{"compound": "hexagonal FeInO3", "space_group": "P63/mmc", "method": "r2SCAN+U", "magnetic moment [μ_B/atom]": 0.0}
{"compound": "NbNi9Cu2", "space_group": "P4/mmm", "method": "r²SCAN", "magnetic moment [μ_B/atom]": 0.3}
{"compound": "Sc6CBi2", "space_group": "Fm-3m", "method": "r²SCAN", "magnetic moment [μ_B/atom]": 0.5}
{"compound": "ordered GaSe0.5S0.5", "space_group": "P-3m1", "method": "rev-vdW-DF2", "magnetic moment [μ_B/atom]": 0.0}
{"compound": "MnO", "space_group": "Cmc21", "method": "HSE06", "magnetic moment [μ_B/atom]": 0.0}
{"compound": "C15 Laves phase CeIr2", "method": "rVV10", "magnetic moment [μ_B/atom]": 0.0}
{"compound": "Y2SnSe", "space_group": "I41/amd", "method": "r²SCAN", "magnetic moment [μ_B/atom]": 0.0}
{"compound": "SrCu3Si4O12", "space_group": "Im-3", "method": "HSE06", "magnetic moment [μ_B/atom]": 0.1}
{"compound": "Ag2Bi4Se7", "space_group": "R-3m", "method": "r2SCAN+rVV10", "magnetic moment [μ_B/atom]": 0.0}
{"compound": "CaAmV2O8", "space_group": "I-4m2", "method": "r²SCAN", "magnetic moment [μ_B/atom]": 0.4}
{"compound": "Hf2Co12P7", "space_group": "P-6", "method": "r²SCAN", "magnetic moment [μ_B/atom]": 0.3}
{"compound": "Y4Co2Pd", "space_group": "Cm", "method": "r²SCAN", "magnetic moment [μ_B/atom]": 0.0}
{"compound": "LaNi4Cu", "space_group": "Cmmm", "method": "r²SCAN", "magnetic moment [μ_B/atom]": 0.1}
{"compound": "RbPrTe2", "space_group": "R-3m", "method": "PBEsol", "magnetic moment [μ_B/atom]": 0.5}
{"compound": "CrAu7Bi", "space_group": "P4mm", "method": "r²SCAN", "magnetic moment [μ_B/atom]": 0.0}
{"compound": "CeAs5", "space_group": "P21/m", "method": "PBEsol+SOC", "magnetic moment [μ_B/atom]": 0.1}